Calculated properties

DFT (r2SCAN) gives Li$_2$AgNpS$_4$ in P2/m a ΔE$_{hull}$ of 64 meV per atom, a cohesive energy of the solid of 4.03 eV per atom, a density of states at the Fermi level of 0.23 per eV per atom, a γ$_{bare}$ of 4.40 mJ/(mol K²), a density of 5.28 g/cm3 and a ΔH$_f$ (incl. SOC) of -1.254 eV per atom. DFT (r2SCAN) predicts that Sr$_3$TbRhO$_6$ in R$\bar{3}$c has a Cv (T = 50 K) of 41 J/(mol K), a Cv (T = 100 K) of 109 J/(mol K), a Cv (T = 200 K) of 191 J/(mol K), a Cv (T = 298 K) of 229 J/(mol K), a Cv (T = 600 K) of 261 J/(mol K) and a Cv (T = 1000 K) of 270 J/(mol K). r²SCAN+rVV10 gives Na$_2$CrHf$_2$Te$_6$ in C2/m a ΔE$_{hull}$ of 38 meV per atom, a cohesive energy of the solid of 4.03 eV per atom, a density of states at the Fermi level of 0.13 per eV per atom, a γ$_{bare}$ of 3.3 mJ/(mol K²), a density of 6.25 g/cm3 and a ΔH$_f$ (incl. SOC) of -0.891 eV per atom. DFT (r2SCAN) predicts that barium aluminum niobate (Ba$_2$AlNbO$_6$) in Fm$\bar{3}$m has an orientation-averaged linear thermal expansion coefficient α$_L$(300 K) of 8.668 ppm/°C, a Grüneisen coefficient at a temperature of 300 K of 1.773, a Cp (300 K) of 199.8 J/(mol K) and a S_298.15 of 195.2 J/(mol K). PBEsol+DMFT gives HfMoS$_3$Te in P3m1 (external pressure of 4 GPa) a γ of 8.118 mJ/(mol K²). DFT (r2SCAN) gives YCo6Ga6 in Immm a ΔE$_{hull}$ of 0.0 meV per atom, a cohesive energy of the solid of 4.12 eV per atom, a density of states at the Fermi level of 0.48 per eV per atom, a γ$_{bare}$ of 14.8 mJ/(mol K²) and a density of 8.00 g/cm3. DFT (r2SCAN) gives Ru$_2$HfSi in Fm$\bar{3}$m a Cv (T = 50 K) of 16.0 J/(mol K), a Cv (T = 100 K) of 52.0 J/(mol K), a Cv (T = 200 K) of 82.8 J/(mol K), a Cv (T = 298 K) of 91.6 J/(mol K), a Cv (T = 600 K) of 97.6 J/(mol K) and a Cv (T = 1000 K) of 98.8 J/(mol K). DFT (r2SCAN) gives BiAsO4 in P21/c a Cv (T = 50 K) of 28.2 J/(mol K), a Cv (T = 100 K) of 58.2 J/(mol K), a Cv (T = 200 K) of 93.6 J/(mol K), a Cv (T = 298 K) of 113.4 J/(mol K), a Cv (T = 600 K) of 137.4 J/(mol K) and a Cv (T = 1000 K) of 144.6 J/(mol K). In experiments on BiAsO4 (phase not stated), the heat capacity is 121.12 J/(mol K) (298.15 K).